## SrNdAlO4 (strontium neodymium aluminum oxide) (I4mm)
G0W0@r2SCAN results
remark: 4f levels left out
computed smallest direct gap from G₀W₀, neglecting the electron–hole interaction: 5.93 eV